Calculations on LaWBO6 [P21] with r2SCAN yield a calculated non-polar reference's band gap of 2.91 eV.
With r2SCAN, we obtain for Bi3O4F [#5] a calculated non-polar reference's band gap of 2.96 eV.
Calculations on Zr3O3N2 [Cmc21] with r2SCAN yield a calculated non-polar reference's band gap of 2.75 eV.
With r²SCAN+U, we obtain for rhombohedral FeBiO3 [#161] a calculated non-polar reference's band gap of 2.06 eV.